Within optB88-vdW, GeCl3 (space group R-3) is found to have a unit cell volume (hexagonal axes, Z = 6) of 708.8 Å³ and a volume per atom of 29.53 Å³.

Ga4YSr (space group I-4m2) was studied in r²SCAN, where its unit cell volume equals 273.2 Å³ and its number of formula units Z equals 2.

Within optPBE-vdW, LuHCl (space group R-3m) is found to have a volume of the unit cell (hexagonal axes) of 315.2 Å³, a number of formula units Z of 6 and a volume per atom of 17.51 Å³.

Ga3AlIn4N7P (space group Pm) was studied in PBE, where its volume of the conventional unit cell equals 234.2 Å³, its number of atoms in the cell equals 16 and its volume per atom equals 14.64 Å³.